With r²SCAN, we obtain for ordered Mg1.5Zn0.5Sn in Ibam a C44 of 12.1 GPa, a C55 of 16.3 GPa and a C66 of 23.6 GPa.
With r²SCAN, we obtain for modderite (cobalt arsenide) a C44 of 71.8 GPa, a C55 of 109 GPa and a C66 of 111 GPa.
Calculations on Sr2PdGa3Al4 in P-4m2 with r²SCAN yield a C11 of 107 GPa, a C12 of 36.3 GPa, a C13 of 49.1 GPa, a C33 of 114 GPa, a C44 of 31.0 GPa and a C66 of 35.2 GPa.
With r²SCAN, we obtain for CaCu2GeSi in I4mm a C11 of 179 GPa, a C12 of 28.0 GPa, a C13 of 66.2 GPa, a C33 of 172 GPa, a C44 of 56.2 GPa and a C66 of 39.9 GPa.
Calculations on Sr4Hf3TiO12 in P-1 with r²SCAN yield a C24 of -1.4 GPa, a C25 of 0.1 GPa, a C26 of 0.5 GPa, a C34 of 1.1 GPa, a C35 of -7.2 GPa and a C36 of 4.5 GPa.
Calculations on KCu2TaSe4 in Ama2 with r2SCAN+rVV10 yield a C44 of 9.7 GPa, a C55 of 9.5 GPa and a C66 of 7.5 GPa.
With r²SCAN, we obtain for Ca4Pd5P5 in Cmcm a C44 of 37.4 GPa, a C55 of 36.7 GPa and a C66 of 49.2 GPa.
Calculations on SrMg2Ni9 in R-3m with r²SCAN yield a C11 of 207 GPa, a C12 of 91.4 GPa, a C13 of 80.6 GPa, a C33 of 253 GPa, a C44 of 62.6 GPa and a C14 of 10.6 GPa.
With r²SCAN, we obtain for BaMg3Ga2 in C2/m a C46 of 0.3 GPa.
Calculations on BaScPd in P4/nmm with r²SCAN yield a C11 of 37.4 GPa, a C12 of 31.4 GPa, a C13 of 9.8 GPa, a C33 of 11.4 GPa, a C44 of 6.2 GPa and a C66 of 10.6 GPa.
Calculations on K4U5O15(TeO3)2 in P-1 with r²SCAN yield a C45 of 5.5 GPa, a C46 of 6.8 GPa and a C56 of 5.3 GPa.
Calculations on Fe2Ni5Al in I4/mmm with r²SCAN yield a C11 of 253 GPa, a C12 of 163 GPa, a C13 of 157 GPa, a C33 of 276 GPa, a C44 of 130 GPa and a C66 of 137 GPa.